First-principles data

Ir2Ni [Cmmm]
functional: PBEsol
mean atomic volume: 13.0 Å³ per atom

Sc3AsS2Se4 [Cm], uniaxial strain ∥ [010]: +2.25%
functional: HSE06+D3(BJ)
mean atomic volume: 21.7 Å³ per atom

COSe [R3m]
functional: rVV10
mean atomic volume: 22.3 Å³ per atom

La4PdIn12 [Im-3m]
functional: r2SCAN
mean atomic volume: 26.0 Å³ per atom